First-principles data

1. Pt3Ni [I4/mmm]: PBEsol+DMFT Sommerfeld coefficient γ 23.668 mJ/(mol K²)
2. Lu2 Mo1 W1 [P4mm, No. 99]: PBEsol+DMFT Sommerfeld coefficient γ 8.012 mJ/(mol K²)